DFT results

Ga4AlSb5 in R3m
functional: r2SCAN+rVV10
specific isochoric heat capacity cv at T = 298 K: 0.257 J g⁻¹ K⁻¹

Ca4SbAsO in I4mm
functional: r2SCAN
specific isochoric heat capacity cv at T = 298 K: 0.432 J g⁻¹ K⁻¹